First-principles data

r2SCAN with HSE06 band edges predicts that As_Si in rhombohedral C3S in R3m, rhombohedral (3a site at (0, 0, 0.44)) (remark: further charges may be stable; The perfect crystal gains by a distortion that a defect or a carrier set off in another calculation, so it is probably unstable at 0 K, and these numbers are for the undistorted form) has a (-/+) charge transition level above the VBM of 3.00 eV and a (-/+) charge transition level below the CBM of 1.82 eV.
r2SCAN+rVV10 predicts that CuAu(101) bonded to Nb₂C(011̄1) has an ideal work of separation (W_sep) of 2.93 J m-2, a work of adhesion W_ad (at most 2γ_metal) of 2.81 J m-2, a wetting angle of 0 deg and a metal–substrate distance of 2.16 angstrom.
r2SCAN+rVV10 shifted to the HSE06 gap gives C₁₀H₁₆Br₂N₂Ni in P1̄, triclinic a n (λ = 589 nm, E at 30° to a) of 1.68, a refractive index n at 34° from [010] (λ = 589 nm) of 1.75 and a refractive index at 589 nm at 27° to the c axis of 1.79.
r2SCAN+rVV10 gives CsVH₂Cl₈ in C2/m, monoclinic an energy above the convex hull of 33 meV/atom, a cohesion energy of 2.99 eV per atom and a crystal density of 2.57 g cm⁻³.
r²SCAN predicts that La₃TaO₇ in Cmmm, orthorhombic has a formation energy of -3.62 eV per atom.
r²SCAN gives Ag₆Au₅Ga in C2/m, monoclinic a mean atoms-in-molecules (AIM) charge on Ag of 0.12 e, a mean atoms-in-molecules (AIM) charge on Au of -0.25 e and a mean atoms-in-molecules (AIM) charge on Ga of 0.53 e.
r2SCAN+rVV10 predicts that Ba₂ZnAs₂ in Ibam, orthorhombic has a % change in a per 1% change in cell volume of 0.34, a percentage b-axis strain at 1% volumetric strain of 0.33 and a Δc/c_0 in percent at a ΔV/V_0 of 1% of 0.33.
r²SCAN predicts that Ba₅Sr₅In₂ in C2/m, monoclinic has an ω_p of 1.48 eV, a r.m.s. Fermi speed of 2.17 ×10⁵ m/s, a resistivity–mean free path product (ρλ) of 53.7 ×10⁻¹⁶ Ω m², a minimum plasma frequency of 1.38 eV, a largest principal plasma frequency of 1.57 eV and a ρλ along the most favorable axis of 49.0 ×10⁻¹⁶ Ω m².
r²SCAN predicts that manganese(II) hexacyanoosmate(II) (Mn₂Os(CN)₆) in P3̄1m, trigonal has a zz component of the N electric-field-gradient tensor in its principal axis system of -4.88 ×10²¹ V/m², an EFG asymmetry (N) of 0.00, a magnitude of e²qQ/h at the N site of 2.41 MHz and a highest pure quadrupole resonance frequency of nitrogen of 1.81 MHz.
r²SCAN predicts that Cs₂LiAlF₆ in P3̄m1, trigonal has a bulk modulus K of 30 GPa.
r2SCAN+rVV10 gives Rb2SiSeS2 in C2/m an energy above the convex hull of 0.0 meV/atom, a cohesion energy of 3.82 eV per atom and a crystal density of 3.14 g cm⁻³.
r²SCAN gives ZnInGaSe₂S₂ in P1, triclinic a wavenumber of the most intense infrared band of 297 1/cm, an infrared intensity I_IR of the strongest IR-active phonon of 328 km/mol, an IR intensity summed over all modes of 1795 km/mol and a highest infrared-active longitudinal optical mode frequency of 363 1/cm.